LaOBr (001) (P4/nmm) grown on CoSi2 (110) (Fm-3m) by r2SCAN+rVV10 (remark: an idealized interface; this method failed its lab check) -> inverse interface capacitance (electronic and ionic response) 4.7 m²/F, added EOT (electronic + ionic response) 1.6 Å
Pm-3m LaAlO3(110), distorted by relaxation, on Fm-3m Pt(110) by r2SCAN+rVV10 (remark: an idealized interface; this method failed its lab check) -> inverse interface capacitance (electronic and ionic response) 0.1 m²/F, added EOT (electronic + ionic response) 0.0 Å
HfSiO4 (110) (I41/amd) grown on TiC (100) (Fm-3m) by r2SCAN+rVV10 (remark: an idealized interface; this method failed its lab check) -> inverse interface capacitance (electronic and ionic response) 1.1 m²/F, added EOT (electronic + ionic response) 0.4 Å